Simulation summary

formula  symmetry  functional  remark  magnetic moment per formula unit [μB]
B2 YMg  Pm-3m, cubic  r2SCAN meta-GGA  -  0.00
CsErZnTe3  Cmcm, orthorhombic  r2SCAN meta-GGA  4f moments left out  0.00
V2SiO5  I41/amd, tetragonal  HSE06 hybrid DFT  -  0.00
CoNiO2  C2/m, monoclinic  DFT (PBEsol)  -  0.00
Ca2Mn3O8  C2/m, monoclinic  r2SCAN meta-GGA  not the ground state  9.00
FeCo5  Cmmm, orthorhombic  HSE06 hybrid DFT  -  12.43
Ba4Fe3SnO12  Im-3, cubic  r2SCAN meta-GGA  -  12.0
Y3CuSiS7  P63, hexagonal  r²SCANh  -  0.00
LaCo2Ga3  Cmcm, orthorhombic  r2SCAN meta-GGA  -  0.00
Zn2MnPN4  I-42m, tetragonal  r2SCAN meta-GGA  -  0.00
Sr2CoAl2O6  C2/m, monoclinic  r2SCAN meta-GGA  another spin order may be lower  3.00
Rb2CrF4  I4/mmm, tetragonal  OFR2  other calculations of this phase find no net moment  4.00
Ba4Ir  Fdd2, orthorhombic  r2SCAN meta-GGA  -  0.72
Hf2CuAl3  P63/mmc, hexagonal  r2SCAN meta-GGA  -  1.20
Zr2AsSe  P63/mmc, hexagonal  r2SCAN meta-GGA  -  0.00
Na2CrF4  P21/c  PBEsol+SOC  -  4.00
NaRu4P4  P4/mmm, tetragonal  r²SCAN+rVV10  -  0.00
Ba6SrZr(BO3)6  R-3, rhombohedral  r²SCAN+rVV10  -  0.00
YAgBi22Al8O48  Pm, monoclinic  r²SCANh  -  0.00
Rb2Ba4Nb11O22  I4/mmm, tetragonal  r2SCAN meta-GGA  -  0.00
Nb2S3  P6322, hexagonal  r2SCAN meta-GGA  -  0.00
TiVCu  P4/nmm  r2SCAN meta-GGA  -  0.00
Rb4SnO3  P-1, triclinic  DFT (PBE)  -  0.00
Co4NiCu5  Cm, monoclinic  DFT (PBEsol)  another spin order may be lower  6.51